Within CHGNet 0.3.0 (machine-learned potential), Ba2AuIn3 [Cm] (+3% biaxial strain in the (001) plane) is found to have a volume of 32.9 Å^3/atom.
Within r²SCAN, ZrCoZn5 [P4/mmm] is found to have a B_0 of 102 GPa.
Within r²SCAN+rVV10, monoclinic CaSbS2I [C2/m] is found to have a distance between the nearest antimony and sulfur atoms of 2.47 angstrom, a distance between the nearest calcium and sulfur atoms of 2.82 angstrom and a distance between the nearest calcium and iodine atoms of 3.02 angstrom.
Within r²SCAN, monoclinic AuNi4 [C2/m] is found to have a calculated electronic band gap of 0.00 eV.
Within r²SCAN, ScHf3Pd4 [Pm] is found to have a calculated electronic band gap of 0.00 eV.
hexagonal Tl2Sc9B16 [P-6m2] was studied in r²SCAN, where its total magnetic moment per atom equals 0.00 μ_B/atom.
TlAg2RhF6 [R-3] was studied in r²SCAN shifted to the HSE06 gap, where its direct-transition absorption onset at α = 1 × 10⁴ cm⁻¹ equals 3.99 eV, its calculated absorption onset relative to the band gap equals 0.52 eV, its direct-transition absorption onset at α = 10 × 10⁴ cm⁻¹ equals 4.41 eV, its direct optical absorption coefficient α at λ = 589 nm equals 0.00 per μm and its η_max of an ideal 0.5 μm thick solar cell (direct transitions only) equals 0.0 %.
Positive charge carriers (holes) in cubic AlTlO2 [Fd-3m] was studied in r²SCAN + spin-orbit coupling, where its peak τ-scaled power factor σS²/τ at room temperature equals 36 ×10¹⁰ W/(m K² s), its peak τ-scaled power factor σS²/τ at 600 K equals 56 ×10¹⁰ W/(m K² s) and its peak τ-scaled power factor σS²/τ at 900 K equals 65 ×10¹⁰ W/(m K² s).
Within HSE06 + spin-orbit coupling, electrons as charge carriers in trigonal ScAgBaF6 [P-31c] is found to have a thermopower at room temperature for a doping level of 1e+18 cm⁻³ of -435 uV/K, a thermopower at room temperature for a doping level of 1e+19 cm⁻³ of -242 uV/K and a thermopower at room temperature for a doping level of 1e+20 cm⁻³ of -84 uV/K.
hexagonal In3CuRh2La3 [P-62m] was studied in r²SCAN, where its volume equals 23.1 Å^3/atom.
Within optB88-vdW, the (0 1 0) face of monoclinic AlGa3Pt2Sc2 [Cm] (thickness t = 8.4 Å) is found to have a calculated electronic band gap of 0.00 eV.
orthorhombic YSeS [Immm] was studied in HSE06 + spin-orbit coupling, where its n_i(600 K) equals 1.3e+15 per cm³ and its n_i(900 K) equals 1.3e+17 per cm³.
Within r²SCAN+rVV10 with HSE06 band edges, a barium-on-magnesium antisite (Ba_Mg) in orthorhombic MgBa2As2 [Cmc21] (in the growth environment that most promotes this defect) is found to have a charge-state +2 formation energy (E_F at the VB maximum) of 1.93 eV, a charge-state +1 formation energy (E_F at the VB maximum) of 1.41 eV and a charge-state 0 formation energy (E_F at the VB maximum) of 1.13 eV.
Within r²SCAN+rVV10, triclinic C4H7Al3FN2O12P3 [P-1] is found to have a formation energy from the elements of -1.78 eV per atom.
LiNbO3-type MgTiO3 [R3c] (+2% biaxial strain in the (10-10) plane) was studied in r²SCAN+D3(BJ), where its average electronic part of the relative permittivity equals 4.617 and its static refractive index n(0) averaged over directions equals 2.149. In the lab, unstrained MgTiO3 (geikielite (hexagonal), R-3) shows a refractive index of 2.19 (mean index).
Within r²SCAN, orthorhombic In2Pd3Hf [Cmmm] is found to have a hafnium electric field gradient (V_zz) of 4.37 ×10²¹ V/m², a quadrupole asymmetry parameter for hafnium of 0.75, a magnitude of the Hf quadrupole coupling constant of 356 MHz and a max. NQR freq. (Hf) of 71.6 MHz.
Within r²SCAN, the (1 1 4) face of tetragonal Mn3Sr2Sb2O2 [I4/mmm] (terminated by a half-occupied layer of Mn, with SrSb beneath) is found to have a surface energy σ of 0.80 J m⁻².
Within r²SCAN, Ni3Ir8 [C2/m] is found to have an elastic constant C11 of 567 GPa, an elastic constant C12 of 236 GPa, an elastic constant C13 of 191 GPa, an elastic constant C22 of 465 GPa, an elastic constant C23 of 248 GPa and an elastic constant C33 of 552 GPa.
Within r²SCAN, VIr2Pt [P4/mmm] is found to have a worst-axis ρ_0λ of 8.27 ×10⁻¹⁶ Ω m² and a spin polarization of the current of 19 %.
Within HSE, triclinic RuBiO4 [P1] is found to have a maximum local magnetic moment of 1.41 μ_B, a saturation magnetic polarisation J_s of 0.00 T and a magnetic energy difference ΔE = E_other − E_FM (lowest-energy other order) of -176 meV per magnetic atom.
The (Co_Ge + Ge_Co) defect complex in orthorhombic dicobalt germanide [Pnma] (charge: 0) was studied in r²SCAN, where its energy required to interchange two atoms on nearby lattice sites equals 1.14 eV.
Within r²SCAN+U shifted to the HSE06 gap, Tutton salt Cs2Cr(SO4)2·6H2O is found to have a static refractive index n(0) of 1.51, an electronic dielectric constant of 2.27, a refractive index n (λ = 589 nm) of 1.52, a Δn (long-wavelength limit) of 0.013, a birefringence (λ = 589 nm) of 0.014 and a V-number of 81.
Sn3GeS8 [C2] was studied in r²SCAN, where its formation energy from the elements equals -0.43 eV per atom.
Within r²SCAN+U, cubic SnCrSrBaO6 [F-43m] is found to have an electron density-of-states effective mass of 2.2 m0, an effective DOS N_c (T = 300 K) of 8e+19 per cm³, a spacing of the two lowest conduction bands in the spin channel of the CBM of 2.27 eV, a separation between the spin-up and spin-down conduction band minima of 1.74 eV, a hole effective mass of 2.8 m0 and a valence-band density-of-states effective mass of 3.8 m0.
triclinic SrRh2P4O14 [P-1] was studied in r²SCAN + spin-orbit coupling, where its undoped electrical conductivity over relaxation time at 900 K equals 0.00014 ×10¹⁸ per Ω m s.
Chromium at the lithium position (Cr_Li) in orthorhombic lithium orthothioborate [Pnma] (8d site (0.17, 0.51, 0.6)) was studied in r²SCAN with HSE06 band edges (remark: further charges may be stable), where its no-phonon line energy for hole trapping by the defect in charge state 0 equals 2.27 eV, its lattice relaxation energy for hole capture by the 0 charge state equals 0.66 eV, its mean phonon energy ħω for hole capture at q = 0 equals 42 meV, its lower bound on the Huang–Rhys factor S for hole capture in charge state 0 equals 15.8, its classical barrier ΔE_b for non-radiative hole capture in the 0 charge state equals 0.97 eV and its PL peak position for radiative hole capture by the 0 charge state equals 1.60 eV.
α-manganese(II) pyrovanadate was studied in r²SCAN+U, where its Bader volume averaged over Mn sites equals 10.3 Å3, its Bader volume averaged over V sites equals 7.3 Å3 and its Bader volume averaged over O sites equals 15.0 Å3.
A15 Mo3Ge [Pm-3n] was studied in r²SCAN, where its temperature coefficient of resistance (TCR) at room temperature equals 0.38 % per K, its electrical resistivity at 77 K equals 1.7 μΩ-cm, its 8 nm wire resistivity at room temperature along the best of three axes equals 28 μΩ-cm, its current-weighted average electron MFP ⟨ℓ⟩ at room temperature equals 6.5 nm, its transport relaxation time τ_tr (Drude model, 300 K) equals 9.6 fs and its Wiedemann–Franz electronic thermal conductivity at room temperature equals 48 W m⁻¹ K⁻¹.
Rb3Ag2SrF9 [C2/m] was studied in r²SCAN shifted to the HSE06 gap, where its direct-transition absorption onset at α = 10 × 10⁴ cm⁻¹ equals 1.04 eV and its η_max of an ideal 0.5 μm thick solar cell (direct transitions only) equals 23.8 %.
tetragonal AlMg2AgSe4 [I-42m] was studied in AMSET without the carriers' screening of phonons (r²SCAN's bands fitted to HSE06's, with spin-orbit coupling), where its fraction of electron scattering due to polar phonons in the pure crystal at 600 K equals 94 %, its n-type power factor anisotropy at 600 K (AMSET, best-axis peak over worst-axis value at the same doping) equals 1.0, its AMSET power factor at 600 K and optimal electron doping along the most favourable axis equals 3.8 μW/(cm K²), its AMSET n-type conductivity at 600 K for n = 10¹⁹ cm⁻³ equals 102 S/cm and its electron mobility at n = 10¹⁹ cm⁻³ and 600 K (AMSET) equals 64 cm2/V·s.
Within r²SCAN, orthorhombic ZnCo6Zr5 [Immm] is found to have a worst-axis ρ_0λ of 26.3 ×10⁻¹⁶ Ω m² and a spin polarization of the current of 42 %.
hexagonal AuRhZr [P63/mmc] was studied in r²SCAN, where its L* equals 77, its colour parameter a* equals 0.00, its CIE 1976 b* coordinate equals -4 and its CIELAB chroma equals 4.